r²SCAN+D3(BJ)-ATM run on V3Mo [Cmcm] finished: volume of the unit cell = 218.7 Å³, number of formula units Z = 4
DFT (PBEsol) run on FeGaO4 [I4_1md] finished: unit-cell volume = 226.7 Å³, number of formula units Z = 4, volume per atom = 9.444 Å³
PET-OMAD-S (machine-learned potential) run on NbTiMo2 [Fm-3m] finished: unit cell volume = 252.8 Å³, number of formula units Z = 4
r²SCAN+rVV10 run on TlAl2AsO6 [P312] finished: unit cell volume = 136.7 Å³, number of formula units Z = 1